Calculated properties

Compound & Space group & Functional & Result \\
\hline
CaZn2TeO6 & R3, rhombohedral & r2SCAN & Fröhlich polaron constant α of conduction electrons 1.84; E_b (electron polaron) 106 meV; polaron-renormalized electron effective mass 0.48 m_e; hole polaron coupling constant (Froehlich alpha) 6.99; mean energy of the longitudinal polar phonons 56 meV \\
Hg2P3Cl & C2/c, monoclinic & r2SCAN & Fröhlich polaron constant α of conduction electrons 0.823; E_b (electron polaron) 13 meV; polaron-renormalized electron effective mass 0.40 m_e; hole polaron coupling constant (Froehlich alpha) 1.04; h⁺ polaron binding energy 17 meV; effective mass of the hole polaron 0.67 m_e \\
M-LiTa3O8 & - & r2SCAN & Fröhlich polaron constant α of conduction electrons 2.71; E_b (electron polaron) 234 meV; polaron-renormalized electron effective mass 2.5 m_e; hole polaron coupling constant (Froehlich alpha) 3.71; h⁺ polaron binding energy 324 meV; effective mass of the hole polaron 7.5 m_e \\
Sb2O2(SO4) & P2_12_12, orthorhombic & r2SCAN+rVV10 and r2SCAN & Fröhlich polaron constant α of conduction electrons 3.61; E_b (electron polaron) 177 meV; polaron-renormalized electron effective mass 2.5 m_e; mean energy of the longitudinal polar phonons 47 meV \\
Rb6HgSe4 & P6_3mc, hexagonal & r2SCAN+rVV10 and r2SCAN & Fröhlich polaron constant α of conduction electrons 1.92; E_b (electron polaron) 35 meV; polaron-renormalized electron effective mass 0.45 m_e; hole polaron coupling constant (Froehlich alpha) 5.73; mean energy of the longitudinal polar phonons 18 meV \\
LiBiPd2O4 & P4/nmm, tetragonal & r2SCAN & Fröhlich polaron constant α of conduction electrons 0.745; E_b (electron polaron) 25 meV; polaron-renormalized electron effective mass 0.52 m_e; hole polaron coupling constant (Froehlich alpha) 1.02; h⁺ polaron binding energy 35 meV; effective mass of the hole polaron 1.0 m_e \\
MoTeO6 & R-3, rhombohedral & r2SCAN & Fröhlich polaron constant α of conduction electrons 1.65; E_b (electron polaron) 133 meV; polaron-renormalized electron effective mass 1.0 m_e; hole polaron coupling constant (Froehlich alpha) 3.81; h⁺ polaron binding energy 319 meV; effective mass of the hole polaron 9.7 m_e \\
RbZn(HSeO3)2Br & P2/c & r2SCAN & Fröhlich polaron constant α of conduction electrons 4.29; E_b (electron polaron) 171 meV; polaron-renormalized electron effective mass 3.5 m_e; mean energy of the longitudinal polar phonons 38 meV \\
BaS3 (barium trisulfide) & P-42_1m, tetragonal & r2SCAN+rVV10 and r2SCAN & Fröhlich polaron constant α of conduction electrons 1.80; E_b (electron polaron) 41 meV; polaron-renormalized electron effective mass 0.90 m_e; hole polaron coupling constant (Froehlich alpha) 2.42; h⁺ polaron binding energy 56 meV; effective mass of the hole polaron 2.3 m_e \\
PtOF2 & Pca21 & r2SCAN+rVV10 and r2SCAN & Fröhlich polaron constant α of conduction electrons 0.776; E_b (electron polaron) 45 meV; polaron-renormalized electron effective mass 2.4 m_e; hole polaron coupling constant (Froehlich alpha) 1.78; mean energy of the longitudinal polar phonons 57 meV \\
MgCd2Se2S & Cmc2_1, orthorhombic & r2SCAN+rVV10 and r2SCAN & Fröhlich polaron constant α of conduction electrons 0.617; E_b (electron polaron) 20 meV; polaron-renormalized electron effective mass 0.19 m_e; hole polaron coupling constant (Froehlich alpha) 1.48; h⁺ polaron binding energy 47 meV; mean energy of the longitudinal polar phonons 31 meV \\
Zn3As2O6 (zinc orthoarsenite) & Pbam, orthorhombic & r2SCAN & Fröhlich polaron constant α of conduction electrons 3.37; E_b (electron polaron) 189 meV; polaron-renormalized electron effective mass 3.3 m_e; hole polaron coupling constant (Froehlich alpha) 3.90; h⁺ polaron binding energy 220 meV; mean energy of the longitudinal polar phonons 53 meV \\
BaSiB2Se6 & P1, triclinic & r2SCAN & Fröhlich polaron constant α of conduction electrons 1.48; E_b (electron polaron) 29 meV; polaron-renormalized electron effective mass 0.71 m_e; mean energy of the longitudinal polar phonons 19 meV \\
La2SnO5 & Pnma, orthorhombic & r2SCAN & Fröhlich polaron constant α of conduction electrons 2.10; E_b (electron polaron) 127 meV; polaron-renormalized electron effective mass 0.73 m_e; mean energy of the longitudinal polar phonons 59 meV \\
Sr2HoNbO6 & P2_1/c, monoclinic & r2SCAN & Fröhlich polaron constant α of conduction electrons 2.79; E_b (electron polaron) 204 meV; mean energy of the longitudinal polar phonons 71 meV \\
TaMnFeGe & F-43m & r2SCAN & Fröhlich polaron constant α of conduction electrons 0.221; E_b (electron polaron) 9.4 meV; polaron-renormalized electron effective mass 0.38 m_e; hole polaron coupling constant (Froehlich alpha) 0.269; h⁺ polaron binding energy 11 meV; effective mass of the hole polaron 0.64 m_e \\
Sr3La(CN2)2F5 & Cm & r2SCAN & Fröhlich polaron constant α of conduction electrons 8.05; hole polaron coupling constant (Froehlich alpha) 7.50; mean energy of the longitudinal polar phonons 45 meV \\
ordered Hg0.5Zn0.5S & I-42d, tetragonal & r2SCAN & Fröhlich polaron constant α of conduction electrons 0.609; E_b (electron polaron) 16 meV; polaron-renormalized electron effective mass 0.13 m_e; hole polaron coupling constant (Froehlich alpha) 1.29; h⁺ polaron binding energy 34 meV; mean energy of the longitudinal polar phonons 25 meV \\
Li2O2 (lithium peroxide) & C2/m, monoclinic & r2SCAN & Fröhlich polaron constant α of conduction electrons 3.63; E_b (electron polaron) 294 meV; hole polaron coupling constant (Froehlich alpha) 5.28; h⁺ polaron binding energy 436 meV; mean energy of the longitudinal polar phonons 75 meV \\
Cs2CdP2O7 & Pnma, orthorhombic & r2SCAN & Fröhlich polaron constant α of conduction electrons 4.17; E_b (electron polaron) 141 meV; polaron-renormalized electron effective mass 1.4 m_e; mean energy of the longitudinal polar phonons 32 meV \\
LaTiTaO6 & Pna21 & r2SCAN & Fröhlich polaron constant α of conduction electrons 3.82; E_b (electron polaron) 305 meV; polaron-renormalized electron effective mass 6.8 m_e \\
Sr2GeS4 & Ama2, orthorhombic & r2SCAN+rVV10 and r2SCAN & Fröhlich polaron constant α of conduction electrons 2.05; E_b (electron polaron) 58 meV; polaron-renormalized electron effective mass 0.83 m_e; hole polaron coupling constant (Froehlich alpha) 3.53; h⁺ polaron binding energy 102 meV; effective mass of the hole polaron 3.9 m_e \\
BaAg2SnSeS3 & P1 & r2SCAN+rVV10 and r2SCAN & Fröhlich polaron constant α of conduction electrons 1.05; E_b (electron polaron) 23 meV; polaron-renormalized electron effective mass 0.35 m_e; hole polaron coupling constant (Froehlich alpha) 1.29; h⁺ polaron binding energy 28 meV; effective mass of the hole polaron 0.55 m_e \\
BaCuScTe3 & Cmcm, orthorhombic & r2SCAN+rVV10 and r2SCAN & Fröhlich polaron constant α of conduction electrons 1.06; E_b (electron polaron) 23 meV; polaron-renormalized electron effective mass 0.71 m_e; hole polaron coupling constant (Froehlich alpha) 0.804; h⁺ polaron binding energy 17 meV; effective mass of the hole polaron 0.37 m_e \\